{"compound": "MgLi2SiSe4", "space_group": "I-42m", "method": "HSE06+BSE", "exciton binding energy (lowest direct state) [eV]": 0.517, "reflectivity at 589 nm [%]": 17.31, "n at 589 nm": 2.425}
{"compound": "Si2Te3S", "space_group": "No. 8", "method": "HSE06+SOC", "intrinsic Seebeck coefficient at 900 K [μV/K]": -446}
{"compound": "Sr2LaMg2In2", "space_group": "No. 166", "method": "r2SCAN meta-GGA", "perceptual lightness L*": 79, "CIELAB a*": 0.00, "CIELAB b* (+ yellow, − blue)": 4, "CIE 1976 a,b chroma": 4}
{"compound": "WO3", "space_group": "No. 14", "system": "substitutional carbon on the tungsten site (C_W)", "method": "r²SCAN with HSE06 band edges", "unpaired-spin count for q = +2": 2, "unpaired-spin count for q = -2": 0.00}
{"compound": "GaAl3N4", "space_group": "No. 121", "system": "temperature: 300", "method": "Boltzmann equation in r²SCAN", "directionally averaged lattice thermal conductivity κL at 300 K from the r2SCAN phonon BTE [W/(m·K)]": 107.62, "lattice thermal conductivity along the least conductive direction at 300 K (r2SCAN) [W/(m·K)]": 104, "κph anisotropy ratio (max/min, 300 K, r2SCAN-BTE)": 1.05, "mean fractional phonon linewidth at T = 300 K from r²SCAN Boltzmann transport calculations [%]": 0.25, "off-diagonal fraction κOD/κL at 300 K (BTE, r2SCAN) [%]": 0.25}
{"compound": "LiZnInCl6", "space_group": "No. 163", "method": "r2SCAN meta-GGA", "occupied Cl 3p band centre relative to the VBM [eV]": -1.39}
{"compound": "CoNiSi", "space_group": "No. 12", "system": "(11-2) face", "method": "r2SCAN meta-GGA", "surface energy [J m-2]": 1.98}
{"compound": "Ba3YInS6", "space_group": "No. 167", "method": "r²SCAN+rVV10", "square root of the per-axis mean-square displacement (MSD) of Ba at 0 K [Å]": 0.039, "square root of the per-axis mean-square displacement (MSD) of Y at 0 K [Å]": 0.040, "square root of the per-axis mean-square displacement (MSD) of In at 0 K [Å]": 0.038, "square root of the per-axis mean-square displacement (MSD) of S at 0 K [Å]": 0.054}
{"compound": "HfSn3S6Se2", "space_group": "No. 156", "system": "neutral native tin interstitial (Sn_i), 36-atom cell, from the pure elements", "method": "DFT-LDA", "remark": "doubtful: it includes the strain energy of another functional's geometry", "defect formation enthalpy ΔHf [eV]": -0.21}
{"compound": "ZrPt6Ag", "space_group": "No. 123", "system": "neutral antisite platinum on the silver sublattice (Pt_Ag), 32-atom cell, from the pure elements", "method": "DFT-LDA", "remark": "doubtful: it includes the strain energy of another functional's geometry", "defect formation enthalpy ΔHf [eV]": 0.09}
{"compound": "MgZn2N2", "space_group": "No. 164", "system": "at 300 K", "method": "r2SCAN meta-GGA", "κL [W/(m·K)]": 3.7, "κL (isotopically pure) [W/(m·K)]": 3.7, "lattice thermal conductivity at a crystallite size of 100 nm [W/(m·K)]": 3.1, "lattice thermal diffusivity αL [mm²/s]": 1.2, "heat capacity at constant volume (Cv) [MJ/(m³ K)]": 3.13, "specific-heat-weighted anharmonic phonon linewidth in percent of frequency": 7.8}
{"compound": "SrZnO2", "space_group": "No. 62", "method": "r2SCAN meta-GGA", "wavenumber of the most intense Raman band [cm^-1]": 408, "area % of the strongest Raman peak": 22, "absolute Raman efficiency of the dominant peak [×10⁻⁹ per cm per sr]": 27, "total Raman scattering efficiency [×10⁻⁹ per cm per sr]": 120, "average electronic contribution to the dielectric constant": 3.88}
{"compound": "Al3Se2", "space_group": "No. 166", "method": "SevenNet-0 (machine-learned potential)", "remark": "doubtful: it relaxed to a cell whose proportions differ from the given one's by over 8%", "formation energy [eV atom⁻¹]": -0.37}
{"compound": "La3Mg2Pd3In", "space_group": "No. 38", "method": "r2SCAN meta-GGA", "calculated band-gap energy [eV]": 0.00}
{"compound": "Y2Pt3PdAl2", "space_group": "No. 156", "system": "-1% uniaxial strain along [0001]", "method": "HSE06 hybrid DFT", "calculated band-gap energy [eV]": 0.00}
{"compound": "MgNbPd6", "space_group": "No. 123", "system": "(101) face, 2 Pd termination above NbPd", "method": "r2SCAN meta-GGA", "WF [eV]": 4.34}
{"compound": "Rb2NaNbS4", "space_group": "P-1", "method": "r²SCAN+rVV10", "shortest Nb–S distance [Å]": 2.26, "shortest Na–S distance [Å]": 2.73, "shortest Rb–S distance [Å]": 3.25}
{"compound": "ScMgPtAg", "space_group": "F-43m", "method": "r2SCAN meta-GGA", "ε1 at 633 nm": -4.3, "imaginary relative permittivity (2nk) at 633 nm": 7.9}
{"compound": "Hf3ZrS8", "space_group": "No. 166", "system": "+3.6% uniaxial strain along [1-100], other dimensions held", "method": "rev-vdW-DF2", "hole conductivity effective mass (directional harmonic mean) [m_0]": 0.785, "axial stress under uniaxial loading (tensile positive) [GPa]": 4.612}
{"compound": "K2MoO4", "space_group": "No. 12", "system": "free carriers (electrons)", "method": "r²SCAN+SOC", "peak relaxation-time-normalized power factor at 300 K [×10¹⁰ W/(m K² s)]": 7.0, "peak relaxation-time-normalized power factor at 600 K [×10¹⁰ W/(m K² s)]": 9.7, "peak relaxation-time-normalized power factor at 900 K [×10¹⁰ W/(m K² s)]": 9.9}
{"compound": "BaZn3(BO3)2F2", "space_group": "P-3", "method": "r2SCAN meta-GGA", "hole effective mass in the ab plane [m_0]": 2.5}
{"compound": "Rb2KLiTe2", "space_group": "Ibam", "method": "r²SCAN+rVV10", "calculated band-gap energy [eV]": 2.53}
{"compound": "Sc2Cu2P3", "space_group": "No. 166", "method": "r2SCAN meta-GGA", "net transport spin polarization along the majority-spin direction [%]": 0.00, "minimum plasma frequency over all directions [eV]": 2.21, "max. eigenvalue of the ωp tensor [eV]": 3.59, "ρλ product [10⁻¹⁶ Ω m²]": 22.5, "resistivity times electron mean free path along the axis where the product is smallest [10⁻¹⁶ Ω m²]": 18.9, "product of bulk resistivity and mean free path along the least favourable axis [10⁻¹⁶ Ω m²]": 36.9}
{"compound": "Cu2HgSiTe3S", "space_group": "No. 8", "method": "r2SCAN meta-GGA", "r²SCAN bandgap excluding SOC [eV]": 0.24}